DFT results

r²SCAN gives Mg2Rh4Zn2B (I4/mmm) a resistivity times mean free path along worst axis of 17.4 ×10⁻¹⁶ Ω m².
r²SCAN gives Sc3Ru2Pd (P4/mmm) a resistivity times mean free path along worst axis of 14.4 ×10⁻¹⁶ Ω m².